wurtzite GaN (space group P63mc) by GGA-PBEsol → conventional cell volume 45.44 Å³, number of formula units Z 2, volume per atom 11.36 Å³
NaY7C4 (space group P-6m2) by r²SCAN → unit-cell volume (12 atoms) 284.5 Å³, volume per atom 23.71 Å³
Mo2SSe3 (space group P-1) by rev-vdW-DF2 → conventional cell volume 244.9 Å³, number of formula units Z 2
ordered InSe0.75S0.25 (space group P-6m2) by PBE+D3(BJ) → volume of the unit cell 454.4 Å³, number of atoms in the cell 16
AuF2 (space group I4/mcm) by r²SCAN → unit cell volume (Z = 8) 361.0 Å³, volume per atom 15.04 Å³
Hg3STe2 (space group P1) by r²SCAN → unit cell volume (12 atoms) 370.4 Å³
Y2Au2In (space group P4/mbm) by r²SCAN → conventional cell volume (10 atoms) 234.0 Å³
Cd2Ir2O7 pyrochlore by r²SCAN → volume of the conventional unit cell 1037 Å³, number of formula units Z 8
Al9In3N2 (space group P-3m1) by HSEsol → conventional cell volume 239.9 Å³, number of formula units Z 1, volume per atom 17.13 Å³
AgAl7 (space group P2/m) by r²SCAN → conventional cell volume (Z = 1) 129.2 Å³, volume per atom 16.15 Å³
PrHfPd6 (space group P4/mmm) by r²SCAN → volume of the unit cell (8 atoms) 135.9 Å³, volume per atom 16.99 Å³
Bi4Te5 (space group C2/m) by r2SCAN+rVV10 → conventional cell volume (18 atoms) 629.1 Å³
GdPr2Ni6Zn9 (space group P6/mmm) by PBE+U → unit-cell volume (Z = 1) 291.1 Å³, volume per atom 16.17 Å³
Ga2AlP2As (space group P-3m1) by r²SCAN → cell volume V (Z = 1) 103.7 Å³
Sn2SSe3 (space group R-3m) by HSE06+D3 → unit cell volume (hexagonal axes, 36 atoms) 950.8 Å³, volume per atom 26.41 Å³
In2AlAs2Sb (space group P-3m1) by GGA-PBEsol → cell volume V (6 atoms) 135.7 Å³, volume per atom 22.61 Å³
MnTaSe4 (space group P2/m) by r2SCAN+rVV10 → volume of the unit cell 135.4 Å³, number of atoms in the cell 6
Co4Ni4AsP3 (space group I4mm) by r2SCAN+rVV10 → unit cell volume 267.9 Å³, number of formula units Z 2
Ca4AuGa (space group P4/mmm) by HSE → cell volume V 183.6 Å³, number of atoms in the cell 6, volume per atom 30.59 Å³
AgC2N3 (space group Cmcm) by GGA-PBEsol → unit cell volume 350.8 Å³, number of atoms in the cell 24
Sr3Cu2Sc2O5S2 (space group I4/mmm) by MS2 → volume of the conventional unit cell (28 atoms) 426.7 Å³
Co3Pt2Ni3 (space group Pmmm) by EAM (force field) → unit cell volume 93.19 Å³, number of formula units Z 1
TiAl2Si (space group Cmcm) by SCAN → unit cell volume (16 atoms) 243.9 Å³, volume per atom 15.24 Å³
CoPuF5 (space group C2/c) by r2SCAN+U → cell volume V (28 atoms) 444.9 Å³, volume per atom 15.89 Å³